Computed values

r2SCAN meta-GGA run on La10Si8N3 (P-62m) finished: mean Bader basin volume (La) = 22.9 Å³, mean Bader basin volume (Si) = 28.2 Å³, mean Bader basin volume (N) = 16.2 Å³